At the CHGNet 0.3.0 (machine-learned potential) level, V4Ru4Ir5 in I4/m, No. 87 (remark: doubtful: it relaxed to a cell whose proportions differ from the given one's by over 8%) shows a cell volume V (26 atoms) of 364.5 Å³.
According to r2SCANh, Pd2Ga in Pnma has a cell volume V of 174.4 Å³, a number of atoms in the cell of 12 and a volume per atom of 14.53 Å³.
According to SevenNet-l3i5 (machine-learned potential), TiIrSi4 in Amm2 has a cell volume V of 169.4 Å³ and a number of formula units Z of 2.
According to MACE-MPA-0 (machine-learned potential), VAuAl in Cmcm, No. 63 has a cell volume V of 182.1 Å³ and a number of atoms in the cell of 12.
According to PET-MAD-S 1.6 (machine-learned potential), BaHAt in P4/nmm has a cell volume V of 189.7 Å³ and a number of formula units Z of 2.
At the HSE12s level, ScMnGe in P-62m, No. 189 shows a cell volume V (Z = 3) of 167.4 Å³.
At the PET-OMat-S (machine-learned potential) level, ScSbFe2O6 in R3 (remark: not the ground state) shows a cell volume V (hexagonal axes) of 352.0 Å³, a number of atoms in the cell of 30 and a volume per atom of 11.73 Å³.
According to HSE06, BeWN2 in P6_3mc, No. 186 has a cell volume V (8 atoms) of 70.08 Å³ and a volume per atom of 8.760 Å³.
According to PBEsol, Cu5In2Sn in I4/mmm, No. 139 has a cell volume V of 245.8 Å³, a number of formula units Z of 2 and a volume per atom of 15.36 Å³.
According to PET-OMat-S (machine-learned potential), Y3Sc2InN6 in P2/m has a cell volume V of 161.7 Å³ and a number of formula units Z of 1.
According to PBEsol, AuCl in I41/amd has a cell volume V of 394.9 Å³ and a number of atoms in the cell of 16.
According to PBE, titanium arsenide (TiAs) in Fm-3m, No. 225 has a cell volume V of 140.1 Å³, a number of formula units Z of 4 and a volume per atom of 17.52 Å³.
According to HSE06, Sc4CuAgGa6 in Fmm2, No. 42 has a cell volume V (48 atoms) of 851.0 Å³ and a volume per atom of 17.73 Å³.
According to PBEsol, CoPdHf3Si4 in Cm, No. 8 has a cell volume V of 275.9 Å³, a number of formula units Z of 2 and a volume per atom of 15.33 Å³.
According to HSE06, La3As2P in P-3m1, No. 164 has a cell volume V (Z = 1) of 173.4 Å³ and a volume per atom of 28.89 Å³.
At the HSE06+D3 level, stannite-type copper zinc silicon selenide shows a cell volume V (16 atoms) of 328.2 Å³.
According to r²SCAN, CdCl2-type nickel(II) chloride in R-3m, No. 166 has a cell volume V (hexagonal axes) of 187.4 Å³, a number of atoms in the cell of 9 and a volume per atom of 20.82 Å³.
According to r²SCAN, Cs2KRbTe2Se4 in Cm, No. 8 has a cell volume V of 749.0 Å³ and a number of formula units Z of 2.
At the MACE-MPA-0 (machine-learned potential) level, Fe2Ni in Immm, No. 71 shows a cell volume V (6 atoms) of 69.10 Å³.
At the r2SCAN+rVV10 level, Cs2Sc2NpTe6 in C2/m, No. 12 shows a cell volume V of 860.6 Å³, a number of atoms in the cell of 22 and a volume per atom of 39.12 Å³.
According to optB88-vdW, Pb2In2Te3 in R-3m has a cell volume V (hexagonal axes, 21 atoms) of 722.6 Å³ and a volume per atom of 34.41 Å³.
At the PBEsol level, ordered In0.5Al0.5N in I-42d, No. 122 shows a cell volume V (16 atoms) of 203.3 Å³ and a volume per atom of 12.71 Å³.
According to PBEsol, CdHgZnTe3 in Cm, No. 8 has a cell volume V (12 atoms) of 385.0 Å³.
According to LDA, hcp hafnium has a cell volume V (2 atoms) of 41.83 Å³.